| compound | space group | system | functional | result |
|---|---|---|---|---|
| monoclinic Mg₃In₂Sn₃ | C2, no. 5 | - | DFT (r2SCAN) | mean Bader charge (Mg) 1.43 e; mean Bader charge (In) -0.58 e; mean Bader charge (Sn) -1.04 e |
| orthorhombic Er₂Cu₂O₅ | Pna2₁, no. 33 | - | DFT (r2SCAN) | distance to the next valence band of its spin 0.00 eV |
| monoclinic CrSbO₄ (chromium antimonate) | P2₁/c, no. 14 | - | r²SCAN+U | electron effective mass 0.56 electron masses |
| orthorhombic Zr₃NiPt₂Zn₂Al | Amm2, no. 38 | - | DFT (r2SCAN) | quadrupole coupling size (Zn) 2.96 MHz; highest NQR line (Zn) 0.811 MHz; field gradient Vzz (Al) -0.48 ×10²¹ V/m²; quadrupole coupling size (Al) 1.69 MHz; highest NQR line (Al) 0.503 MHz |
| AgCu5 | R32 | on the lattice of RhCu5 | hybrid DFT (HSE06) | theoretical band gap 0.00 eV |
| tetragonal CaPt₂Zn₂ | I4/mmm, no. 139 | - | DFT (r2SCAN) | elastic constant (C11) 145 GPa; elastic constant (C12) 64.3 GPa; elastic constant (C13) 99.8 GPa; elastic constant (C33) 202 GPa; elastic constant (C44) 36.4 GPa; elastic constant (C66) 39.5 GPa |
| tetragonal Cs₃WH₈ | I4̄2m, no. 121 | - | hybrid DFT (HSE06) | theoretical band gap 2.46 eV |
| triclinic C₁₆H₁₂O₅ | P1̄, no. 2 | - | r²SCAN+rVV10 | electron effective mass 3.10 electron masses |
| Ba3SrTe2O9 | P-3m1 | - | DFT (r2SCAN) | electrons per atom (filled shells, Ba 5p) 5.9; band centre from the Fermi level (filled shells, Ba 5p) -13.72 eV; electrons per atom (filled shells, Te 5s) 1.1; band centre from the Fermi level (filled shells, Te 5s) -9.87 eV; electrons per atom (filled shells, Te 5p) 1.5; band centre from the Fermi level (filled shells, Te 5p) -6.97 eV |
| tetragonal LaY₂HfO | P4/mmm, no. 123 | - | DFT-PBEsol | lowest optical phonon at the zone centre (negative if imaginary) 89.51 cm⁻¹; resistivity from phonons at 300 K (in the basal plane) 56.18 μΩ cm; resistivity from phonons at 300 K (along c) 41.12 μΩ cm; electron-phonon coupling constant λ 0.538; electrons' mean free path at 300 K 3.146 nm |
| tetragonal BeGeS₂Cl₂ | I4₁/a, no. 88 | temperature: 300 | DFT (r2SCAN) | lattice thermal conductivity in its best direction at 300 K by the Boltzmann equation in r2SCAN 1.06 W/(m K); mean lattice thermal conductivity with one isotope of each element at 300 K by the Boltzmann equation in r2SCAN 1.00 W/(m K); share of the heat-carrying phonons' scattering that is by four-phonon collisions at 300 K by the Boltzmann equation in r2SCAN 17.0 %; free path beyond which half of the heat is carried at 300 K by the Boltzmann equation in r2SCAN 20.5 nm; lattice thermal conductivity along a at 300 K by the Boltzmann equation in r2SCAN 1.06 W/(m K); lattice thermal conductivity along b at 300 K by the Boltzmann equation in r2SCAN 1.06 W/(m K) |
| La3VN5 | I4/mcm | - | DFT (r2SCAN) | resistivity times mean free path along worst axis 41.9 ×10⁻¹⁶ Ω m²; spin polarisation of current -96 % |